compound & symmetry & system & functional & result \\
\hline
Zn$_3$PrBi$_2$ & P$\bar{3}$m1 & +1.2% biaxial strain in the (0001) plane & SOGGA & electronic density of states near the Fermi level (within about 0.2 eV) 1.571 states/eV per atom; spin polarization near E$_F$ 79.34 %; maximum site-projected spin moment 2.113 Bohr magnetons \\
MoCu$_3$ & Pmmm & - & r2SCAN meta-GGA & electronic density of states near the Fermi level (within about 0.2 eV) 0.567 states/eV per atom; mean Fermi speed 4.028 10⁵ m/s; energy relative to the Pmmn phase -119.5 meV per atom \\
Sr$_2$Pd$_4$As$_3$ & I$\bar{4}$m2 & at 2 GPa & r2SCAN+rVV10 & electronic density of states near the Fermi level (within about 0.2 eV) 0.405 states/eV per atom \\
TiWCoCu & Pmmm & +2% uniaxial strain along [001] & DFT (PBEsol) & electronic density of states near the Fermi level (within about 0.2 eV) 0.877 states/eV per atom; mean Fermi speed 3.827 10⁵ m/s; strain energy per atom 2.323 meV per atom; uniaxial stress σ (positive in tension) 3.206 GPa \\